Computed values

Compound & Symmetry & Method & Result \\
\hline
Mg2CdZnSe4 & Cm, #8 & r²SCAN & unit cell volume (16 atoms) 416.2 Å³ \\
Sr2HfRuO6 & P4/mmm, #123 & GGA-PBE & unit cell volume (Z = 1) 132.8 Å³; volume per atom 13.28 Å³ \\
Ti2VC & P63/mmc, #194 & PET-OMat-S (machine-learned potential) & unit cell volume 107.2 Å³; number of formula units Z 2 \\
KAlTi2O6 & Amm2 & MACE-MPA-0 (machine-learned potential) & unit cell volume (Z = 2) 335.6 Å³ \\
Hf3Cu & P4/mmm & r²SCAN & unit cell volume 77.76 Å³; number of formula units Z 1 \\
CsBr3 & Pnma & r2SCAN+rVV10 & unit cell volume (Z = 4) 606.1 Å³ \\
Sn2Ge2SSe7 & Cm, #8 & PBE+D3(BJ) & unit cell volume 565.4 Å³; number of formula units Z 2 \\
TiSi3O8 & C2/m & PET-OMAD-S (machine-learned potential) & unit cell volume (24 atoms) 202.8 Å³ \\
CdZnO2 & P-4m2, #115 & GGA-PBEsol & unit cell volume 55.58 Å³; number of atoms in the cell 4 \\
HfZrCu2Ga2 & P-6m2 & LDA & unit cell volume 185.7 Å³; number of atoms in the cell 12 \\
GaAl2As3 & Imm2 & GGA-PBE & unit cell volume (Z = 2) 282.9 Å³ \\
ZrTi3Si4 & Pmm2, #25 & PET-OMAD-S (machine-learned potential) & unit cell volume 121.2 Å³; number of atoms in the cell 8 \\
Pd8Ag5Au & C2/m, #12 & EAM (force field) & unit cell volume (28 atoms) 435.2 Å³; volume per atom 15.54 Å³ \\
Cs2InRhTe2Se2 & R-3m, #166 & r²SCAN & unit cell volume (hexagonal axes, 24 atoms) 741.6 Å³; volume per atom 30.90 Å³ \\
B2 AgZn & - & GGA-PBE & unit cell volume 32.61 Å³; number of formula units Z 1 \\
TiRhCoTl & F-43m, #216 & r²SCAN & unit cell volume (16 atoms) 246.3 Å³ \\
perovskite NaZnF3 & - & SevenNet-0 (machine-learned potential) & unit cell volume (20 atoms) 246.3 Å³ \\
SrCa2I6 & P-31m & r2SCAN+rVV10 & unit cell volume 381.4 Å³; number of formula units Z 1 \\
Nb2CrIr & P4/mmm, #123 & GGA-PBEsol & unit cell volume (4 atoms) 60.25 Å³; volume per atom 15.06 Å³ \\
PbZnSnS3 & P3m1, #156 & GGA-PBEsol & unit cell volume 130.5 Å³; number of formula units Z 1; volume per atom 21.75 Å³ \\
Nb4AlC3 & P63/mmc & vdW-DF2 & unit cell volume (Z = 2) 219.4 Å³ \\
HfPt2S6 & C2/m, #12 & MACE-MPA-0+D3(BJ) (machine-learned potential) & unit cell volume 347.5 Å³; number of formula units Z 2; volume per atom 19.30 Å³ \\
RbLiZrF6 & P312 & r²SCAN & unit cell volume 154.5 Å³; number of formula units Z 1 \\
Ca7Ni2Si & P-6m2, #187 & r²SCAN & unit cell volume (Z = 2) 657.2 Å³ \\